{"formula": "Mg0.75Mn0.25Se", "sg": "F-43m", "case": "random alloy", "xc": "r2SCAN+rVV10", "formation energy [eV atom⁻¹]": -1.31}
{"formula": "BaPt5Ge2", "sg": "No. 71", "xc": "r2SCAN meta-GGA", "bandwidth of hyperbolic dispersion [eV]": 0.00, "average interband ε₂ between 800 and 2500 nm": 37}
{"formula": "ThNF", "sg": "R-3m", "xc": "r2SCAN meta-GGA", "remark": "without LO-TO splitting", "top zone-centre optical mode [cm⁻¹]": 560}
{"formula": "CuFe2Rh3S8", "sg": "No. 160", "xc": "r2SCAN meta-GGA", "bandgap pressure coefficient α_P [meV/GPa]": -4.8, "calculated hydrostatic deformation potential of the gap (dE_g/dlnV) [eV]": 0.51, "calculated direct band gap deformation potential ∂E_g,dir/∂ln V [eV]": 1.13, "d ln M/d ln V": 0.55, "K [GPa]": 105}
{"formula": "Al3Cd on amorphous Al2O3", "xc": "r2SCAN meta-GGA", "remark": "a learned potential made the glass", "metal work function after separation from the dielectric [eV]": 4.12, "rigid work of separation [J/m²]": 1.34}
{"formula": "Cr8PaSn7GeAs7O48", "sg": "Cmm2", "xc": "r2SCAN+U", "formation energy [eV atom⁻¹]": -1.96}
{"formula": "Zr8Ni3Au", "sg": "C222", "xc": "r2SCAN meta-GGA", "CIELAB lightness": 82, "CIE a*": 1, "b* (CIELAB color)": 6, "colour coordinate C* (CIELAB)": 6}
{"formula": "Sc3Hf3TaN8", "sg": "No. 166", "xc": "r2SCAN meta-GGA", "mean atomic volume [Å³/atom]": 12.0}